crystal	symmetry	case	method	Ni binding energy (one added atom) [eV]	relaxation volume of one Ni interstitial [Å3]	total magnetic moment of the cell with one extra Ni atom relative to the pristine cell [Bohr magnetons]
Sc11Ge10	I4/mmm, No. 139	nickel interstitial	DFT (r2SCAN)	-0.11	12.2	0.00